Crystal & Space group & Theory & Result \\
\hline
Mg4ZrTaFe2Rh8 & I4/mmm & PET-OMat-S (machine-learned potential) & unit cell volume (32 atoms) 481.7 Å³ \\
YPdCd & P$\bar{6}$2m, no. 189 & PET-MAD-S 1.6 (machine-learned potential) & unit cell volume (Z = 3) 194.6 Å³ \\
Ca$_{3}$Ag$_{3}$SbPAs & P$\bar{6}$, no. 174 & SevenNet-0 (machine-learned potential) & unit cell volume 201.4 Å³; number of formula units Z 1 \\
CsTaWO6 & Imma & r2SCAN & unit cell volume 560.9 Å³; number of formula units Z 4 \\